compound, symmetry, method, volume of the conventional unit cell [Å³], number of formula units Z
Ni3O2H2F4, "Pmn2_1, No. 31", r²SCAN+U, 204.4, 2